Sc2GeO5 (C2/c)
functional: r2SCAN meta-GGA
electrons per atom (filled shells, Sc 3d): 1.1
band centre from the valence band top (filled shells, Sc 3d): -2.18 eV
electrons per atom (filled shells, Ge 4s): 0.5
band centre from the valence band top (filled shells, Ge 4s): -6.51 eV
electrons per atom (filled shells, Ge 4p): 1.0
band centre from the valence band top (filled shells, Ge 4p): -3.70 eV